{"compound": "NbV2In3", "space_group": "C2/m, no. 12", "method": "rev-vdW-DF2", "energy of formation [eV/atom]": 0.20}